Simulation summary

With PBE0@PBE, we obtain for a freestanding sheet of ordered In₀.₅Ga₀.₅Se (remark: doubtful) an ionization potential of 6.80 eV.
Calculations on the w-BN(101̄0) surface (thickness t = 13.3 Å) with PBEsol yield a surface ionization energy of 6.50 eV.
Calculations on the SSeSn₃Te(112̄0) surface (No. 156) (thickness t = 8.5 Å) with r2SCAN yield a surface ionization energy of 4.69 eV.
With PBE0@PBE, we obtain for the (100) surface of In2GaP2As (Imm2) (8.2 Å film) a surface ionization energy of 5.84 eV.